Computed values

Calculations on holes in epsilon-VO(PO4) in Cc with r²SCAN + SOC yield a Seebeck coefficient at 600 K and a carrier concentration of 1e+18 cm⁻³ of 789 μV K⁻¹, a Seebeck coefficient at 600 K and a carrier concentration of 1e+19 cm⁻³ of 591 μV K⁻¹, a Seebeck coefficient at 600 K and a carrier concentration of 1e+20 cm⁻³ of 393 μV K⁻¹ and a Seebeck coefficient at 600 K and a carrier concentration of 1e+21 cm⁻³ of 196 μV K⁻¹.
Calculations on electrons in the conduction band of ordered Ge₀.₃₁₂₅Si₀.₆₈₇₅ in P1, #1 with HSE06 + SOC yield a Seebeck coefficient at 600 K and a carrier concentration of 1e+18 cm⁻³ of -586 μV K⁻¹, a Seebeck coefficient at 600 K and a carrier concentration of 1e+19 cm⁻³ of -388 μV K⁻¹, a Seebeck coefficient at 600 K and a carrier concentration of 1e+20 cm⁻³ of -199 μV K⁻¹ and a Seebeck coefficient at 600 K and a carrier concentration of 1e+21 cm⁻³ of -67 μV K⁻¹.